Simulation summary

ThPbN₂ (space group R3̄m); r2SCAN+rVV10; magnetic moment 0.00 μB/formula unit
IrLaCl (space group P4/nmm); r2SCAN+rVV10; magnetic moment 0.00 μB per formula unit
TaCsB₂O₆ (space group Amm2); r²SCAN; total spin moment 0.00 μB/formula unit
NiRb₄O₄ (space group C2/m); r2SCAN+SOC (remark: another spin order may be lower); total spin moment per formula unit 2.00 μB
Mn₃Hg₃Se₂Te₄ (space group P3m1); TASK (remark: another spin order may be lower); magnetic moment per formula unit 14.97 μB
Na4IrO4 (space group C2/m); vdW-DF-C09 (remark: another spin order may be lower); magnetic moment 2.99 μB per formula unit
CuSr₂O₂Cl₂ (space group I4/mmm); r2SCAN+D4 (remark: in its own antiferromagnetic order); total magnetic moment 0.00 μB per formula unit
CdAu2GeTeSe3 (space group Cm); r2SCAN+rVV10; total spin moment per formula unit 0.00 μB